{"compound": "monoclinic intermetallic Mg2TaPd8", "space_group": "C2/m, no. 12", "method": "r²SCAN", "field gradient Vzz (Mg) [×10²¹ V/m²]": -0.40, "field gradient's asymmetry (Mg)": 0.56, "quadrupole coupling size (Mg) [MHz]": 1.93, "highest NQR line (Mg) [MHz]": 0.549, "field gradient Vzz (Ta) [×10²¹ V/m²]": 3.62, "field gradient's asymmetry (Ta)": 0.42}
{"compound": "tetragonal intermetallic Ba2Rh3PdBi4", "space_group": "P-4m2, no. 115", "method": "r²SCAN+rVV10", "field gradient Vzz (Ba) [×10²¹ V/m²]": -0.81, "field gradient's asymmetry (Ba)": 0.94, "quadrupole coupling size (Ba) [MHz]": 4.63, "highest NQR line (Ba) [MHz]": 2.63, "field gradient Vzz (Pd) [×10²¹ V/m²]": 4.15, "field gradient's asymmetry (Pd)": 0.00}
{"compound": "monoclinic magnesium iron tungsten oxide Mg2FeWO6", "space_group": "P2_1/c, no. 14", "method": "r²SCAN+U", "field gradient Vzz (Mg) [×10²¹ V/m²]": -1.86, "field gradient's asymmetry (Mg)": 0.31, "quadrupole coupling size (Mg) [MHz]": 8.97, "highest NQR line (Mg) [MHz]": 2.64, "field gradient Vzz (Fe) [×10²¹ V/m²]": 11.0, "field gradient's asymmetry (Fe)": 0.56}
{"compound": "Mn5Rh6In", "space_group": "Immm", "method": "r²SCAN", "field gradient Vzz (In) [×10²¹ V/m²]": -1.96, "field gradient's asymmetry (In)": 0.75, "quadrupole coupling size (In) [MHz]": 36.5, "highest NQR line (In) [MHz]": 5.80}
{"compound": "rhombohedral intermetallic Ca3Cu7Al2", "space_group": "R-3m, no. 166", "method": "r²SCAN", "field gradient Vzz (Al) [×10²¹ V/m²]": -1.47, "field gradient's asymmetry (Al)": 0.00, "quadrupole coupling size (Al) [MHz]": 5.21, "highest NQR line (Al) [MHz]": 1.56}
{"compound": "orthorhombic intermetallic Sr5ZnIn2", "space_group": "Pbam, no. 55", "method": "r²SCAN", "field gradient Vzz (Zn) [×10²¹ V/m²]": -6.50, "field gradient's asymmetry (Zn)": 0.57, "quadrupole coupling size (Zn) [MHz]": 19.2, "highest NQR line (Zn) [MHz]": 5.45, "field gradient Vzz (In) [×10²¹ V/m²]": -9.46, "field gradient's asymmetry (In)": 0.80}
{"compound": "orthorhombic manganese aluminum germanide Mn4AlGe", "space_group": "Pmc2_1, no. 26", "method": "r²SCAN", "field gradient Vzz (Al) [×10²¹ V/m²]": 1.66, "field gradient's asymmetry (Al)": 0.85, "quadrupole coupling size (Al) [MHz]": 5.90, "highest NQR line (Al) [MHz]": 1.60, "field gradient Vzz (Ge) [×10²¹ V/m²]": -2.68, "field gradient's asymmetry (Ge)": 0.27}
{"compound": "Fe2Pt2Cu3", "space_group": "C2/m", "method": "r²SCAN", "field gradient Vzz (Fe) [×10²¹ V/m²]": 3.41, "field gradient's asymmetry (Fe)": 0.89}
{"compound": "monoclinic intermetallic La2Ru2Cu", "space_group": "C2/c, no. 15", "method": "r²SCAN", "field gradient Vzz (La) [×10²¹ V/m²]": 12.6, "field gradient's asymmetry (La)": 0.63, "quadrupole coupling size (La) [MHz]": 62.8, "highest NQR line (La) [MHz]": 12.9, "field gradient Vzz (Ru) [×10²¹ V/m²]": 6.28, "field gradient's asymmetry (Ru)": 0.46}
{"compound": "triclinic C15H13Cl2CoN5S", "space_group": "P-1, no. 2", "method": "r²SCAN+rVV10", "field gradient Vzz (Co) [×10²¹ V/m²]": 4.40, "field gradient's asymmetry (Co)": 0.64, "quadrupole coupling size (Co) [MHz]": 44.7, "highest NQR line (Co) [MHz]": 9.16, "field gradient Vzz (S) [×10²¹ V/m²]": 22.2, "field gradient's asymmetry (S)": 0.26}
{"compound": "tetragonal intermetallic Zr5TaFe4", "space_group": "P4/mmm, no. 123", "method": "r²SCAN", "field gradient Vzz (Ta) [×10²¹ V/m²]": 8.97, "field gradient's asymmetry (Ta)": 0.00, "quadrupole coupling size (Ta) [MHz]": 688, "highest NQR line (Ta) [MHz]": 147}
{"compound": "MgFeP2O7", "space_group": "P-1", "method": "r²SCAN+U", "field gradient Vzz (Mg) [×10²¹ V/m²]": -1.17, "field gradient's asymmetry (Mg)": 0.54, "quadrupole coupling size (Mg) [MHz]": 5.61, "highest NQR line (Mg) [MHz]": 1.60, "field gradient Vzz (Fe) [×10²¹ V/m²]": 15.3, "field gradient's asymmetry (Fe)": 0.63}
{"compound": "orthorhombic intermetallic MnFeCo6", "space_group": "Amm2, no. 38", "method": "r²SCAN", "field gradient Vzz (Mn) [×10²¹ V/m²]": -0.15, "field gradient's asymmetry (Mn)": 0.00, "quadrupole coupling size (Mn) [MHz]": 1.17, "highest NQR line (Mn) [MHz]": 0.350, "field gradient Vzz (Fe) [×10²¹ V/m²]": 0.78, "field gradient's asymmetry (Fe)": 0.81}
{"compound": "monoclinic bismuth indium selenide Bi3InSe6", "space_group": "P2_1/m, no. 11", "method": "r²SCAN+rVV10", "field gradient Vzz (In) [×10²¹ V/m²]": -7.05, "field gradient's asymmetry (In)": 0.28, "quadrupole coupling size (In) [MHz]": 132, "highest NQR line (In) [MHz]": 21.8}
{"compound": "monoclinic intermetallic Ni2CuAl2", "space_group": "C2/c, no. 15", "method": "r²SCAN", "field gradient Vzz (Ni) [×10²¹ V/m²]": -4.30, "field gradient's asymmetry (Ni)": 0.56, "quadrupole coupling size (Ni) [MHz]": 16.9, "highest NQR line (Ni) [MHz]": 8.86, "field gradient Vzz (Cu) [×10²¹ V/m²]": 3.91, "field gradient's asymmetry (Cu)": 0.05}
{"compound": "tetragonal intermetallic YPt2Zn4", "space_group": "P4_2/mnm, no. 136", "method": "r²SCAN", "field gradient Vzz (Y) [×10²¹ V/m²]": -4.16, "field gradient's asymmetry (Y)": 0.26, "field gradient Vzz (Zn) [×10²¹ V/m²]": 6.27, "field gradient's asymmetry (Zn)": 0.29, "quadrupole coupling size (Zn) [MHz]": 18.5, "highest NQR line (Zn) [MHz]": 5.46}